Calculated properties

We ran DFT (r2SCAN) on the Sr-Ag-Au compound Sr4AgAu3 (Pmm2, no. 25) and found that its conventional cell volume is 239.6 Å³ and its number of formula units Z is 1.
We ran DFT-PBE on Na2HgSe2 (sodium mercury selenide) (I4/mmm, no. 139) and found that its cell volume V (Z = 2) is 308.7 Å³ and its volume per atom is 30.87 Å³.
When SbTeI (C2/m, no. 12) is calculated with rev-vdW-DF2, the unit-cell volume (12 atoms) is 425.6 Å³.
When the Pt-Cu-Al compound Pt2CuAl (P4/mmm, no. 123) is calculated with SevenNet-0 (machine-learned potential), the conventional cell volume is 56.62 Å³ and the number of formula units Z is 1.
We ran rev-vdW-DF2 on Nb2Sn3S7Se3 (Cm, no. 8) and found that its cell volume V is 705.1 Å³, its number of formula units Z is 2 and its volume per atom is 23.50 Å³.
We ran r2SCAN+U on Rb2CoO3 (rubidium cobalt oxide) (C2/m, no. 12) and found that its unit cell volume is 459.4 Å³ and its number of atoms in the cell is 24.
When ZnAl2S4 (zinc aluminum sulfide) (I-4, no. 82) is calculated with hybrid DFT (HSE06), the cell volume (Z = 2) is 294.7 Å³.
When the Hf-Mn compound Hf5Mn3 (P4/mmm, no. 123) is calculated with DFT-PBEsol, the conventional cell volume (8 atoms) is 133.2 Å³.
When Sc3In2N5 (scandium indium nitride) (Immm, no. 71) is calculated with r2SCAN+SOC, the unit cell volume is 237.9 Å³ and the number of formula units Z is 2.
When Li2PtAl (F-43m) is calculated with PET-OMat-S (machine-learned potential), the cell volume V is 220.9 Å³ and the number of atoms in the cell is 16.
When PaIr2Ga (Pmma) is calculated with DFT (r2SCAN), the cell volume is 149.4 Å³, the number of formula units Z is 2 and the volume per atom is 18.67 Å³.
We ran DFT (r2SCAN) on Th2Ta3O11 (thorium tantalum oxide) (Cm, no. 8) and found that its unit-cell volume is 439.4 Å³, its number of formula units Z is 2 and its volume per atom is 13.73 Å³.